Simulation summary

DFT-HSE06 run on CaAl2O4 [Pmmn] finished: calculated minimum direct energy gap = 6.42 eV
HSEsol run on beta-Mo2Bi2O9 finished: calculated minimum direct energy gap = 3.83 eV [measured: optical gap 2.7 eV (direct transition assumed, diffuse reflectance Tauc plot)]